Computed values

Hg₂STe [R3m]; LDA; unit cell volume (hexagonal axes, 12 atoms) 350.2 Å³
AmCdCsTe₃ [Cmcm]; r2SCAN+rVV10; unit cell volume 908.2 Å³; number of atoms in the cell 24; volume per atom 37.84 Å³
Au₂ScCaGe₂ [P3̄m1]; PBEsol; unit cell volume (Z = 1) 119.2 Å³
L12 yttrium trialuminide [Pm3̄m]; SCAN; unit cell volume 76.06 Å³; number of formula units Z 1
Al₁₂Hf₃Sc [P4mm]; PBE; unit cell volume 276.4 Å³; number of atoms in the cell 16
CdKAs [P4/nmm]; r2SCAN+rVV10; unit cell volume (6 atoms) 161.7 Å³; volume per atom 26.95 Å³
PbSiO₄ [Cmmm]; LDA; unit cell volume 126.1 Å³; number of formula units Z 2
RhCoY₂ [Amm2]; r2SCAN; unit cell volume 169.9 Å³; number of atoms in the cell 8
Zn₅MgS₂Te₄ [P3m1]; MACE-MPA-0 (machine-learned potential); unit cell volume 329.2 Å³; number of atoms in the cell 12
TlHgNa₄Sb [R3m]; PBE; unit cell volume (hexagonal axes) 614.0 Å³; number of formula units Z 3; volume per atom 29.24 Å³
ScAgSiSe₄ [I4̄]; PBEsol; unit cell volume 347.1 Å³; number of atoms in the cell 14; volume per atom 24.79 Å³
NiBaSb [P2₁3]; r2SCAN; unit cell volume (Z = 4) 329.7 Å³
antiperovskite AlGd₃C; PBE; unit cell volume (Z = 1) 120.4 Å³
C₈H₈OS₂ [P1̄]; MACE-MPA-0+D3(BJ) (machine-learned potential) (remark: doubtful: it relaxed to a cell whose proportions differ from the given one's by over 8%); unit cell volume 422.2 Å³; number of formula units Z 2
PtW₂ [Fm3̄m]; PBEsol; unit cell volume (Z = 4) 217.6 Å³
SnCu₂Sb [P6̄m2]; TPSS; unit cell volume 76.01 Å³; number of formula units Z 1
BiCuIn [F4̄3m]; PBEsol; unit cell volume 277.3 Å³; number of formula units Z 4; volume per atom 23.11 Å³
Cu₃Pt [Fmmm]; mBEEF; unit cell volume 196.7 Å³; number of formula units Z 4
TaScC₂ [R3m]; OFR2; unit cell volume (hexagonal axes, 12 atoms) 145.0 Å³
GaNi₂Ru [Fm3̄m]; PBE; unit cell volume 201.1 Å³; number of atoms in the cell 16
BaRu2Sb2 [I4/mmm]; PET-OMat-S (machine-learned potential); unit cell volume (Z = 2) 251.5 Å³
In₇P₂As₃Sb₂ [R3m]; GFN1-xTB (tight binding); unit cell volume (hexagonal axes, Z = 3) 1229 Å³; volume per atom 29.26 Å³
niobium monophosphide [I4₁md]; r2SCAN; unit cell volume (8 atoms) 127.7 Å³
PdMnF₃ [P4/mmm]; r2SCAN+U; unit cell volume 67.95 Å³; number of formula units Z 1